First-principles data

Formula; Symmetry; Case; Functional; Remark; Maximum electron drift velocity [10⁷ cm/s]; Field strength at which the electron drift velocity rises to 90% of its maximum [kV/cm]; Electron drift velocity at 100 kV/cm [10⁷ cm/s]; Average energy per electron in an electric field of 100 kV/cm [eV]; Average electron velocity over the first 50 nm at 100 kV/cm [10⁷ cm/s]; Electron drift mobility in the field direction from Monte Carlo simulation [cm²/Vs]
Al2TeSe4; I4/m; bands: hse06, direction: fastest, kelvin: 300, field: 100, length: 50; ensemble Monte Carlo (on r2SCAN's valleys corrected by HSE06); with couplings borrowed from higher states; 0.50; 420; 0.17; 0.044; 0.16; 19